First-principles data

CdSiN2 in R3m | PBE | volume of the unit cell (hexagonal axes, 12 atoms) 150.3 Å³ | volume per atom 12.52 Å³
Bi$_{2}$WO$_{6}$ (bismuth tungsten oxide) in C2/m | PET-OMat-S (machine-learned potential) | cell volume 519.4 Å³ | number of formula units Z 4
CrFeBr$_{6}$ in Fdd2 | r2SCAN+rVV10 | unit-cell volume 1714 Å³ | number of atoms in the cell 64
Al$_{2}$SeS in P6$_{3}$mc | PBEsol+D3(BJ) | volume of the conventional unit cell (8 atoms) 175.9 Å³
InAsO$_{3}$ in Pnma | HSE06 | unit cell volume 249.8 Å³ | number of atoms in the cell 20
RhTi$_{2}$ in I4/mcm | PBEsol | conventional cell volume (12 atoms) 191.3 Å³
GaRhMn in Pnma | PBEsol (remark: not the ground state) | unit cell volume 159.2 Å³ | number of atoms in the cell 12
WMnB$_{4}$ in P2$_{1}$/m | SevenNet-l3i5 (machine-learned potential) | conventional cell volume (Z = 2) 104.7 Å³ | volume per atom 8.729 Å³
SnMg$_{2}$GeO$_{6}$ in C2/m | HSE06 | unit-cell volume (20 atoms) 199.2 Å³
Ni$_{3}$IrSi$_{2}$ in P$\bar{6}$m2 | PBEsol | unit cell volume (Z = 1) 69.86 Å³
InGaAs$_{2}$ in P3m1 | GFN1-xTB (tight binding) | volume of the unit cell 201.8 Å³ | number of formula units Z 2
RuNbC in P$\bar{6}$2m | PET-MAD-S 1.6 (machine-learned potential) | unit cell volume (9 atoms) 106.0 Å³